Computed values

HfTe [P-6m2], element: Te by r2SCAN+rVV10, harmonic => root-mean-square displacement of Te along one axis at 298 K by r2SCAN 0.065 Å